formula  space group  case  functional  result
rhombohedral Al$_3$B$_2$P$_3$As$_2$  No. 160  +0.75% equibiaxial strain in (0001)  DFT (r2SCAN)  energy relative to the unstrained cell 1.282 meV/atom; mean in-plane stress, positive in tension 1.515 GPa
SnGeSi6  Pmm2  +1.5% shear strain between [010] and [001]  DFT (r2SCAN)  energy relative to the unstrained cell 1.075 meV/atom; shear stress 1.041 GPa
rhombohedral ordered In$_{0.8}$Al$_{0.2}$N  No. 160  [1-100] axis strained uniaxially by -4.5%  PET-OMat-S (machine-learned potential)  energy relative to the unstrained cell 14.98 meV/atom; uniaxial stress, positive in tension -6.813 GPa
Fe5Al3  Im-3m  +2% biaxial strain in the (001) plane  PET-OMat-S (machine-learned potential)  energy relative to the unstrained cell 4.441 meV/atom; mean in-plane stress, positive in tension 2.719 GPa